LiNd5S8 in I-4 was studied in DFT-r2SCAN, where its unit cell volume (Z = 2) equals 627.8 Å³.
MgFeV4O12 in P2/m was studied in r2SCAN+U, where its unit-cell volume equals 202.7 Å³ and its number of atoms in the cell equals 18.
ZrHfO4 in I-4m2 was studied in PET-MAD-S 1.6 (machine-learned potential), where its cell volume equals 170.6 Å³ and its number of formula units Z equals 2.
Sn2CGe in Pmn2_1 was studied in PET-OMAD-S (machine-learned potential), where its cell volume equals 170.0 Å³ and its number of atoms in the cell equals 8.
CdHg5S6 in P31m was studied in Stillinger-Weber (force field), where its cell volume equals 301.0 Å³ and its number of formula units Z equals 1.
Within DFT-r2SCAN, Ta3Ru in Fm-3m is found to have a cell volume V of 265.8 Å³ and a number of atoms in the cell of 16.
Within DFT-r2SCAN, Tm2MgGe2 in P4/mbm is found to have a conventional cell volume (Z = 2) of 212.9 Å³ and a volume per atom of 21.29 Å³.
Within DFT-r2SCAN, RbV3O8 in P2_1/m is found to have a unit cell volume (24 atoms) of 332.4 Å³.
Ba2SrPbSe4 in P2/m was studied in DFT (LDA), where its unit cell volume equals 251.1 Å³ and its number of formula units Z equals 1.
copper aluminate in Fd-3m was studied in DFT-r2SCAN, where its conventional cell volume (56 atoms) equals 521.4 Å³.
Within DFT-PBEsol, ScN in P63/mmc is found to have a unit-cell volume of 46.23 Å³ and a number of atoms in the cell of 4.
Within DFT-r2SCAN, Na2SrCdSb2 in Pmc21 is found to have a unit cell volume of 355.0 Å³ and a number of atoms in the cell of 12.